Within r2SCAN+D3(BJ), C₃H₅ClN₂S (P2₁/c, #14) is found to have a unit cell volume of 579.8 Å³ and a number of formula units Z of 4.
Sc₄CS₂ (Cmmm, #65) was studied in r2SCAN+rVV10, where its volume of the conventional unit cell equals 255.5 Å³, its number of atoms in the cell equals 14 and its volume per atom equals 18.25 Å³.
Cs2LiAs7 (R3m) was studied in r2SCAN+rVV10, where its conventional cell volume (hexagonal axes) equals 928.8 Å³ and its number of atoms in the cell equals 30.
TiRh2Ge2 (I4/mmm) was studied in DFT-HSE06, where its volume of the conventional unit cell equals 157.0 Å³, its number of atoms in the cell equals 10 and its volume per atom equals 15.70 Å³.
Ga₄Si (I-4, #82) was studied in DFT-r2SCAN, where its unit cell volume (10 atoms) equals 189.3 Å³.
K₂CrTcO₆ (Fm-3m, #225) was studied in DFT-r2SCAN, where its volume of the unit cell (Z = 4) equals 454.8 Å³.
Within DFT-r2SCAN, eta2-AlCu (C2/m) is found to have a unit cell volume of 273.5 Å³ and a number of formula units Z of 10.
zinc-blende CdS (F-43m) was studied in DFT-PBE, where its unit cell volume equals 207.1 Å³ and its number of formula units Z equals 4.
Within DFT-r2SCAN, YV5Co3 (I4/mmm) is found to have a unit cell volume (Z = 4) of 511.2 Å³.
Au₂PbSb (P4/mmm, #123) was studied in rMS-RPBEl, where its unit cell volume (Z = 1) equals 96.25 Å³.
Within r2SCAN+rVV10, CsAgHgSe₂ (Cmme, #67) is found to have a unit-cell volume (Z = 4) of 571.6 Å³ and a volume per atom of 28.58 Å³.
Sc2InAl3N6 (C2/m) was studied in PET-OMat-S (machine-learned potential), where its volume of the conventional unit cell (Z = 2) equals 262.4 Å³.
Within DFT-r2SCAN, ScPd₅Al₂ (I4/mmm, #139) is found to have a volume of the conventional unit cell of 238.9 Å³, a number of formula units Z of 2 and a volume per atom of 14.93 Å³.
Within rVV10, LaAuSb₂ (P4/nmm, #129) is found to have a unit-cell volume (Z = 2) of 218.8 Å³ and a volume per atom of 27.35 Å³.
GdAu2Si2 (I4/mmm) was studied in DFT-PBEsol, where its unit cell volume equals 181.7 Å³ and its number of atoms in the cell equals 10.
Y₂In₂AlGa₃O₁₂ (R3, #146) was studied in DFT-PBEsol, where its volume of the unit cell (hexagonal axes) equals 682.5 Å³ and its number of formula units Z equals 3.
Sn3CdS4 (P-43m) was studied in DFT-r2SCAN, where its volume of the conventional unit cell equals 254.3 Å³ and its number of atoms in the cell equals 8.
Within r2SCAN+rVV10, Ge2AsP (P63mc) is found to have a unit cell volume (8 atoms) of 185.5 Å³.
KAgCu₂Cl₄ (I222, #23) was studied in r2SCAN+rVV10, where its unit-cell volume equals 373.3 Å³, its number of formula units Z equals 2 and its volume per atom equals 23.33 Å³.
Ag₂MgSiO₄ (I-4, #82) was studied in DFT-PBEsol, where its cell volume (16 atoms) equals 205.3 Å³.
Sn₂CGe (R3m, #160) was studied in SevenNet-0 (machine-learned potential) (remark: doubtful: it relaxed to a cell whose proportions differ from the given one's by over 8%), where its unit-cell volume (hexagonal axes, 12 atoms) equals 258.6 Å³ and its volume per atom equals 21.55 Å³.
TmTiFe₁₀Ni (Imm2, #44) was studied in DFT-PBE, where its cell volume V equals 333.8 Å³ and its number of atoms in the cell equals 26.
Within r2SCAN+rVV10, NaSi₂N₃ (Cmc2₁, #36) is found to have a unit cell volume (Z = 4) of 251.8 Å³ and a volume per atom of 10.49 Å³.
Within DFT-PBEsol, ScSH (P-6m2, #187) is found to have a cell volume V (3 atoms) of 35.89 Å³.